Calculated properties

## Sr3Mg2Bi4 (C2/m)
r²SCAN+rVV10 results
imaginary part of the dielectric constant due to interband transitions at 3 eV: 18
imaginary part of the dielectric constant due to interband transitions at 5 eV: 6.4

## Y8AsP3S4 (R-3m)
r2SCAN results
imaginary part of the dielectric constant due to interband transitions at 0.5 eV: 3.6
imaginary part of the dielectric constant due to interband transitions at 0.75 eV: 3.1
imaginary part of the dielectric constant due to interband transitions at 1 eV: 1.9
imaginary part of the dielectric constant due to interband transitions at 1.25 eV: 1.0
imaginary part of the dielectric constant due to interband transitions at 1.5 eV: 0.62
imaginary part of the dielectric constant due to interband transitions at 2 eV: 0.45

## Sr2PtAuN (#123)
r2SCAN results
imaginary part of the dielectric constant due to interband transitions at 3 eV: 6.0
imaginary part of the dielectric constant due to interband transitions at 5 eV: 4.1

## TiCuZnSn (#47)
r2SCAN results
imaginary part of the dielectric constant due to interband transitions at 3 eV: 13
imaginary part of the dielectric constant due to interband transitions at 5 eV: 13